DFT results

Compound & Space group & Method & Remark & Result \\
\hline
NbO$_{4}$Rh & P2/c, #13 & r²SCAN & - & first-neighbor distance r(Nb–O) 1.93 Å; first-neighbor distance r(Rh–O) 2.01 Å \\
F$_{8}$Na$_{2}$NpSr & I$\bar{4}$m2, #119 & r²SCAN+U & - & convex hull distance ΔE$_{hull}$ 0.0 meV atom⁻¹; crystallographic density D$_{x}$ 5.04 g/cm3 \\
amorphous Al–Nb–O (28.2 at.% Al, 8.4 at.% Nb and 63.4 at.% O) & - & r²SCAN & a learned potential made the glass & dielectric constant κ (static) 11.3 \\
Hf4ZrSe8Te2 & P3m1 & vdW-DF-cx & doubtful: it includes the strain energy of another functional's geometry & E$_{form}$ -1.29 eV per atom \\